Computed values

Task: estimate the r2SCAN meta-GGA result for La2Pd3ZnAl4 (P-4m2).
Answer: reflectance (450 nm) 52 %, reflectance (550 nm) 57 %, reflectance (633 nm) 61 % and reflectance (650 nm) 63 %

Q: What does r2SCAN meta-GGA give for Y2Ga (I4/mcm)?
A: The reflectance (450 nm) is 38 %, the reflectance (550 nm) is 38 %, the reflectance (633 nm) is 43 % and the reflectance (650 nm) is 45 %.

Q: What does r2SCAN meta-GGA give for Au4GaBi2Sb (P2/m)?
A: The reflectance (450 nm) is 81 %, the reflectance (550 nm) is 79 %, the reflectance (633 nm) is 80 % and the reflectance (650 nm) is 80 %.

Task: estimate the r2SCAN meta-GGA result for TaNi2Ru (P4/mmm).
Answer: reflectance (450 nm) 61 %, reflectance (550 nm) 65 %, reflectance (633 nm) 65 % and reflectance (650 nm) 66 %

Q: What does r2SCAN meta-GGA give for Mg2Rh (P-62m)?
A: The reflectance (450 nm) is 55 %, the reflectance (550 nm) is 56 %, the reflectance (633 nm) is 58 % and the reflectance (650 nm) is 58 %.

Task: estimate the r2SCAN meta-GGA result for Mg2Rh5GeB2 (P4/mbm).
Answer: reflectance (450 nm) 43 %, reflectance (550 nm) 49 %, reflectance (633 nm) 47 % and reflectance (650 nm) 47 %

Task: estimate the r2SCAN meta-GGA result for BaRh2Sn2 (Fddd).
Answer: reflectance (450 nm) 41 %, reflectance (550 nm) 41 %, reflectance (633 nm) 43 % and reflectance (650 nm) 44 %

Task: estimate the r2SCAN meta-GGA result for Mg5Au2Ga (Pbam).
Answer: reflectance (450 nm) 78 %, reflectance (550 nm) 79 %, reflectance (633 nm) 79 % and reflectance (650 nm) 79 %

Task: estimate the r2SCAN meta-GGA result for TiCoRuZn (P4mm).
Answer: reflectance (450 nm) 56 %, reflectance (550 nm) 53 %, reflectance (633 nm) 52 % and reflectance (650 nm) 53 %

Task: estimate the r2SCAN meta-GGA result for Ga2Sn3 (R-3c).
Answer: reflectance (450 nm) 83 %, reflectance (550 nm) 81 %, reflectance (633 nm) 83 % and reflectance (650 nm) 83 %

Q: What does r2SCAN meta-GGA give for PtIn5 (P2_1/m)?
A: The reflectance (450 nm) is 75 %, the reflectance (550 nm) is 76 %, the reflectance (633 nm) is 77 % and the reflectance (650 nm) is 77 %.

Task: estimate the r2SCAN meta-GGA result for YCo4Al (F-43m).
Answer: reflectance (450 nm) 53 %, reflectance (550 nm) 59 %, reflectance (633 nm) 60 % and reflectance (650 nm) 60 %

Task: estimate the r2SCAN meta-GGA result for Zr2As (I4/mmm).
Answer: reflectance (450 nm) 47 %, reflectance (550 nm) 53 %, reflectance (633 nm) 59 % and reflectance (650 nm) 60 %

Task: estimate the r2SCAN meta-GGA result for Sc2Pt4GaSi3 (P-4m2).
Answer: reflectance (450 nm) 45 %, reflectance (550 nm) 43 %, reflectance (633 nm) 48 % and reflectance (650 nm) 49 %

Q: What does r2SCAN meta-GGA give for Mn2FeCo2IrAl2 (P-4m2)?
A: The reflectance (450 nm) is 49 %, the reflectance (550 nm) is 49 %, the reflectance (633 nm) is 52 % and the reflectance (650 nm) is 52 %.

Task: estimate the r2SCAN meta-GGA result for Pd4AuIn (C2/m).
Answer: reflectance (450 nm) 51 %, reflectance (550 nm) 56 %, reflectance (633 nm) 60 % and reflectance (650 nm) 61 %

Q: What does r2SCAN meta-GGA give for Ca3Rh2Ag (P4/mmm)?
A: The reflectance (450 nm) is 58 %, the reflectance (550 nm) is 63 %, the reflectance (633 nm) is 68 % and the reflectance (650 nm) is 69 %.

Task: estimate the r2SCAN meta-GGA result for Mn5As (Cmmm).
Answer: reflectance (450 nm) 48 %, reflectance (550 nm) 47 %, reflectance (633 nm) 52 % and reflectance (650 nm) 53 %

Task: estimate the r2SCAN+rVV10 result for Tl4N2Br5 (C2/m).
Answer: reflectance (450 nm) 13 %, reflectance (550 nm) 12 %, reflectance (633 nm) 13 % and reflectance (650 nm) 14 %

Task: estimate the r2SCAN meta-GGA result for RuO2F2 (P41212).
Answer: reflectance (450 nm) 35 %, reflectance (550 nm) 34 %, reflectance (633 nm) 30 % and reflectance (650 nm) 32 %

Task: estimate the r2SCAN meta-GGA result for TbCd3 (Cmcm).
Answer: reflectance (450 nm) 52 %, reflectance (550 nm) 59 %, reflectance (633 nm) 62 % and reflectance (650 nm) 63 %

Q: What does r2SCAN meta-GGA give for IrPdAs (P4/nmm)?
A: The reflectance (450 nm) is 48 %, the reflectance (550 nm) is 57 %, the reflectance (633 nm) is 60 % and the reflectance (650 nm) is 60 %.

Q: What does r2SCAN meta-GGA give for TiFeNi6 (P4/mmm)?
A: The reflectance (450 nm) is 66 %, the reflectance (550 nm) is 69 %, the reflectance (633 nm) is 68 % and the reflectance (650 nm) is 68 %.

Task: estimate the r2SCAN meta-GGA result for Sc2ZrRu2 (Cmmm).
Answer: reflectance (450 nm) 44 %, reflectance (550 nm) 47 %, reflectance (633 nm) 56 % and reflectance (650 nm) 57 %

Q: What does r2SCAN meta-GGA give for La2Pd4GaSi3 (P-4m2)?
A: The reflectance (450 nm) is 43 %, the reflectance (550 nm) is 49 %, the reflectance (633 nm) is 56 % and the reflectance (650 nm) is 56 %.

Task: estimate the r2SCAN meta-GGA result for IrPd4Al5 (P4/mmm).
Answer: reflectance (450 nm) 28 %, reflectance (550 nm) 43 %, reflectance (633 nm) 62 % and reflectance (650 nm) 66 %

Task: estimate the r2SCAN meta-GGA result for ScMg2Ag (I4/mmm).
Answer: reflectance (450 nm) 53 %, reflectance (550 nm) 59 %, reflectance (633 nm) 63 % and reflectance (650 nm) 62 %

Task: estimate the r2SCAN meta-GGA result for Ti4Rh15Sn (P4/mmm).
Answer: reflectance (450 nm) 69 %, reflectance (550 nm) 64 %, reflectance (633 nm) 66 % and reflectance (650 nm) 66 %

Task: estimate the r2SCAN meta-GGA result for Nb2VW (Fm-3m).
Answer: reflectance (450 nm) 54 %, reflectance (550 nm) 56 %, reflectance (633 nm) 56 % and reflectance (650 nm) 56 %

Task: estimate the r2SCAN meta-GGA result for Nb4Ir5Ga (Pmmm).
Answer: reflectance (450 nm) 59 %, reflectance (550 nm) 57 %, reflectance (633 nm) 54 % and reflectance (650 nm) 53 %

Task: estimate the r2SCAN meta-GGA result for Ba2In15Sn2 (R-3m).
Answer: reflectance (450 nm) 82 %, reflectance (550 nm) 79 %, reflectance (633 nm) 79 % and reflectance (650 nm) 79 %

Task: estimate the r2SCAN meta-GGA result for HfCuGa (P6_3mc).
Answer: reflectance (450 nm) 42 %, reflectance (550 nm) 47 %, reflectance (633 nm) 52 % and reflectance (650 nm) 54 %